DFT results

Q: What does CCSD(T) embedded in RPA+ give for migration of the Sr vacancy in strontium fluoride SrF2 (fluorite-type, doubly negative) (remark: not checked against measurements)?
A: The migration energy for a nearest-neighbour jump of 4.09 Å is 2.30 eV.